DFT results

Compound, Symmetry, System, Theory, Remark, Result
(11-20)-oriented RbScS2 surface, "R-3m, #166", slab thickness = 11.4 Å, TASK, -, valence band maximum below the vacuum level 4.36 eV
La3MgN3, P4/mmm, -, DFT (r2SCAN), -, R(450 nm) 20 %; R(550 nm) 24 %; R(633 nm) 26 %; R(650 nm) 25 %
KVHSe2O7, "P21/m, #11", -, r2SCAN+U, -, elastic modulus c44 32.8 GPa; elastic modulus c55 13.1 GPa; elastic modulus c66 31.2 GPa; elastic modulus c15 5.9 GPa; elastic modulus c25 2.0 GPa; elastic modulus c35 13.1 GPa
Sr2Ag2MgO2Se2, "I4/mmm, #139", -, MACE-MPA-0+D3(BJ) (machine-learned potential), -, lowest Γ-point phonon frequency excluding acoustic modes (imaginary reported as negative) 57.35 cm^-1
Mg7Tl, "P-6m2, #187", -, LAK, -, volume 22.8 Å^3/atom
L12 CrPt3, "Pm-3m, #221", -, SevenNet-0 (machine-learned potential), -, heat of formation -0.25 eV atom⁻¹
Ba2SrUO6, "R-3, #148", "V_Ba, Δμ at the growth limit of lowest defect ΔHf", r2SCAN with HSE06 band edges, "The perfect crystal gains by a distortion that a defect or a carrier set off in another calculation, so it is probably unstable at 0 K, and these numbers are for the undistorted form", formation energy with the Fermi level at midgap 1.22 eV
Mg2Ni3Si2, Pmma, -, DFT (r2SCAN), -, Ni 3d PDOS per atom integrated over occupied states 9.0; Ni 3d-band center vs. EF (occupied states) -2.29 eV; Si 3p PDOS per atom integrated over occupied states 3.6; Si 3p-band center vs. EF (occupied states) -3.78 eV
La2Ge2Se, R-3m, at 4 GPa, DFT (r2SCAN), -, lowest Γ-point phonon frequency excluding acoustic modes (imaginary reported as negative) 99.02 cm^-1
Zn3STeSe, "Cc, #9", -, PET-OMAD-S (machine-learned potential), -, VRH shear modulus G 27.99 GPa; Young's modulus (Voigt–Reuss–Hill average) 72.77 GPa; maximum phonon frequency at Γ (simulation cell) 297.6 cm^-1; enthalpy of mixing ΔH_mix from the Cc end members Zn3SSe2 and Zn3STe2 8.307 meV per atom; polycrystalline Poisson's ratio ν (Hill average) 0.300; polycrystalline longitudinal sound velocity 4.321 km/s
cubic HfPdSn(110)/cubic Na2O(110), -, -, r2SCAN+rVV10, -, work of separation 2.06 J/m²; shortest nearest-neighbor distance across the interface 1.92 angstrom; interface dipole potential 2.93 eV
β-GeSe2, P21/c, "neutral Se vacancy, site 4e at 0.33 0.61 0.39, Se-rich", r2SCAN+rVV10, -, unrelaxed E_form 2.13 eV; ΔM_tot 0.0 Bohr magnetons